r²SCAN run on Na2LiAg3C6 (R32) finished: energy of formation = 0.32 eV per atom
PET-OMat-S (machine-learned potential) run on U2Rh2Ga (P4/mbm) finished: energy of formation = -0.43 eV per atom
r²SCAN run on La6MnSn2S14 (P3) finished: energy of formation = -1.89 eV per atom
LDA run on Ta2V3Mo (R-3m) finished: energy of formation = -0.13 eV per atom